Formula & Space group & Functional & Result \\
\hline
Cu5NiSn2 & #25 & MACE-MPA-0 (machine-learned potential) & polycrystalline shear modulus in the Voigt-Reuss-Hill approximation 39.53 GPa; Hill-averaged Young's modulus 106.6 GPa; highest Γ-point phonon frequency of the simulation cell 202.1 1/cm; mixing enthalpy with respect to Pmmn Cu3Sn and Pmmn Ni3Sn -2.857 meV/atom; Poisson's ratio (Voigt–Reuss–Hill average) 0.348; speed of sound (longitudinal, polycrystalline) 4.335 km/s \\
La2Pd2Ag & #65 & DFT (r2SCAN) & maximum distance from La to its first-shell neighbors 3.476 Å \\